Computed values

Compound, Symmetry, System, Method, Mean atomic volume [Å3/atom]
copper tantalum niobium selenide (Cu6TaNbSe8), #216, -, r²SCAN, 23
barium copper hafnium selenide (Ba2Cu2HfSe5), #12, -, SOGGA, 24
palladium platinum nickel germanide (PdPt2NiGe2), #156, under an applied pressure of 1.5 GPa, LDA, 14
LaIn2Bi2 intermetallic, #63, -, r²SCAN+rVV10, 30